Calculated properties

When La5BiTe4 in I4/mmm is calculated with r2SCAN+rVV10, the enthalpy of formation is -1.7 eV per atom.
We ran LAK on B20 MnSi (with r2SCAN cell and atomic positions) and found that its calculated E_gap is 0.0 eV. Measurements on MnSi (P213) find a band gap of 0 eV (a metal, no gap).